DFT results

Within PBEsol, NaTaSe3 [R3c] is found to have a unit cell volume (hexagonal axes) of 714.1 Å³ and a number of atoms in the cell of 30.

Within SevenNet-0 (machine-learned potential), CaHfO2F2 [R3m] is found to have a volume of the unit cell (hexagonal axes, Z = 3) of 224.5 Å³.

Within PBEsol, Sn2Cd3Se2Te3 [R-3m] is found to have a conventional cell volume (hexagonal axes, 30 atoms) of 798.0 Å³.

Within PET-OMAD-S (machine-learned potential), PbGe [F-43m] is found to have a volume of the conventional unit cell of 252.9 Å³ and a number of atoms in the cell of 8.

Within MACE-MPA-0 (machine-learned potential), In4Al2As3Sb3 [C2] is found to have a unit cell volume of 729.8 Å³, a number of atoms in the cell of 24 and a volume per atom of 30.41 Å³.

Within PET-OMAD-S (machine-learned potential), BeSe2 [Pnnm] is found to have a unit cell volume of 102.9 Å³ and a number of formula units Z of 2.

AgCuHgZnBr6 [C2] was studied in r²SCAN+rVV10, where its unit cell volume (40 atoms) equals 1088 Å³.

BaZnO2 [P3121] was studied in r²SCAN+D3(BJ), where its volume of the conventional unit cell (Z = 3) equals 199.2 Å³ and its volume per atom equals 16.60 Å³.

Within r²SCAN+U, Zn2V4O9 [P-1] is found to have a unit cell volume of 302.1 Å³ and a number of atoms in the cell of 30.

TiAl [P-3m1] was studied in PBEsol, where its cell volume V (Z = 2) equals 65.75 Å³.

Within vdW-DF3-opt2, Mg2ScZrAu2Ag2 [P-4m2] is found to have a cell volume of 148.5 Å³ and a number of formula units Z of 1.

LiNbO3 [C2/m] was studied in PBEsol, where its unit-cell volume equals 239.0 Å³ and its number of atoms in the cell equals 20.

ZrHf3O8 [P2/m] was studied in MACE-MPA-0 (machine-learned potential), where its cell volume equals 154.6 Å³ and its number of atoms in the cell equals 12.

Within r²SCAN+rVV10, In3Sn4P3S4 [R3m] is found to have a conventional cell volume (hexagonal axes) of 1049 Å³ and a number of atoms in the cell of 42.

Within PBEsol, RhPt2Ga2 [P-3m1] is found to have a cell volume of 76.21 Å³ and a number of formula units Z of 1.

Within r²SCAN, Sm2Au2CdH2 [P4/mbm] is found to have a unit cell volume of 254.7 Å³ and a number of formula units Z of 2.

Within r²SCAN, Ir2NiCuAl6 [Amm2] is found to have a unit cell volume (Z = 2) of 270.4 Å³.

LaN2 [I4/mmm] was studied in PBEsol, where its conventional cell volume equals 84.08 Å³ and its number of formula units Z equals 2.

Within r²SCAN+rVV10, CsBaAs [F-43m] is found to have a volume of the unit cell (12 atoms) of 524.2 Å³.

TlFe(SeO4)2 [P-3m1] was studied in r²SCAN, where its volume of the unit cell equals 197.9 Å³, its number of atoms in the cell equals 12 and its volume per atom equals 16.49 Å³.

Within r²SCAN, Y4Ge3 [I-43d] is found to have a volume of the conventional unit cell (28 atoms) of 692.4 Å³.

YMoN3 [Pmc2_1] was studied in r²SCAN+SOC, where its volume of the unit cell (Z = 2) equals 130.2 Å³.

Within PET-MAD-S 1.6 (machine-learned potential), Sr2MgS2Br2 [I4/mmm] is found to have a cell volume V (Z = 2) of 377.8 Å³.

Mg2Pd [I4/mcm] was studied in PBEsol, where its unit cell volume (Z = 4) equals 224.1 Å³.